First-principles data

HSE06 hybrid DFT run on Sr3MgSb2O9 (space group P-3m1) finished: calculated minimum direct band gap = 3.21 eV, calculated Eg^SOC = 2.99 eV, calculated smallest same-k valence-to-conduction gap with SOC = 3.21 eV
HSE06 hybrid DFT run on CaBeAsF (space group P4/nmm) finished: calculated minimum direct band gap = 1.81 eV, calculated Eg^SOC = 1.71 eV, calculated smallest same-k valence-to-conduction gap with SOC = 1.71 eV